Calculated properties

Crystal  Space group  Method  High-energy cut-off of the phonon spectrum [meV]
DyRhIn5  P4/mmm  DFT-r2SCAN  24
Al2 Pr1 Si2  P$\bar{3}$m1, #164  DFT-r2SCAN  47
Au3 Rb2  Immm, #71  DFT-r2SCAN  18
Ge5 Y3  Fdd2, #43  DFT-r2SCAN  28